Computed values

r2SCAN meta-GGA predicts that LiMgAs (space group P4/nmm) has a calculated density of 2.89 g/cm^3, a formation energy with respect to competing phases of 131 meV/atom and an E$_{coh}$ of 2.82 eV/atom.